Within SevenNet-0 (machine-learned potential), zincblende AlAs is found to have a cell volume of 188.0 Å³ and a number of atoms in the cell of 8.
Ni2 Ta2 Y1 (space group I4/mmm) was studied in HSE06, where its unit cell volume (Z = 2) equals 179.6 Å³.
Cs1 P2 V2 (space group I4/mmm) was studied in MACE-MPA-0 (machine-learned potential), where its unit-cell volume (10 atoms) equals 224.2 Å³ and its volume per atom equals 22.42 Å³.
Within r2SCAN, K4ZnO3 (space group P-1) is found to have a conventional cell volume (32 atoms) of 610.9 Å³.